Calculated properties

* AgCu₇ [No. 65]: DFT (r2SCAN) reflectance (450 nm) 58 %, reflectance (550 nm) 68 %, reflectance (633 nm) 73 %, reflectance (650 nm) 75 %
* TaV2Al4 [I4/mmm]: DFT (r2SCAN) reflectance (450 nm) 47 %, reflectance (550 nm) 53 %, reflectance (633 nm) 50 %, reflectance (650 nm) 50 %
* PdSi2 [Cmce]: DFT (r2SCAN) reflectance (450 nm) 53 %, reflectance (550 nm) 48 %, reflectance (633 nm) 49 %, reflectance (650 nm) 48 %
* PdIrY₂C [No. 123]: DFT (r2SCAN) reflectance (450 nm) 38 %, reflectance (550 nm) 44 %, reflectance (633 nm) 47 %, reflectance (650 nm) 48 %
* U₃AlCs₂O₁₂ [No. 166]: DFT (r2SCAN) reflectance (450 nm) 17 %, reflectance (550 nm) 12 %, reflectance (633 nm) 10 %, reflectance (650 nm) 10 %
* Ta₃Ti₂B₆ [No. 65]: DFT (r2SCAN) reflectance (450 nm) 49 %, reflectance (550 nm) 51 %, reflectance (633 nm) 55 %, reflectance (650 nm) 55 %
* Al₂GaPtSr [No. 107]: DFT (r2SCAN) reflectance (450 nm) 53 %, reflectance (550 nm) 65 %, reflectance (633 nm) 67 %, reflectance (650 nm) 68 %
* PdRh₆Mo [No. 123]: DFT (r2SCAN) reflectance (450 nm) 73 %, reflectance (550 nm) 74 %, reflectance (633 nm) 76 %, reflectance (650 nm) 76 %
* Zn₆ZrSc₂ [No. 191]: DFT (r2SCAN) reflectance (450 nm) 42 %, reflectance (550 nm) 45 %, reflectance (633 nm) 53 %, reflectance (650 nm) 54 %
* HfNbRh6 [P4/mmm]: DFT (r2SCAN) reflectance (450 nm) 57 %, reflectance (550 nm) 63 %, reflectance (633 nm) 60 %, reflectance (650 nm) 59 %
* Ni₂LaSi [No. 166]: DFT (r2SCAN) reflectance (450 nm) 48 %, reflectance (550 nm) 53 %, reflectance (633 nm) 60 %, reflectance (650 nm) 61 %
* Bi₂Pt₂Te [No. 11]: r2SCAN+rVV10 reflectance (450 nm) 56 %, reflectance (550 nm) 56 %, reflectance (633 nm) 59 %, reflectance (650 nm) 59 %